Calculated properties

| Formula | Space group | Functional | Unit cell volume (Z = 1) [Å³] | Volume per atom [Å³] |
|---|---|---|---|---|
| vanadium palladium telluride (V2Pd9Te) | P4/mmm, tetragonal | r2SCAN | 183.8 | 15.32 |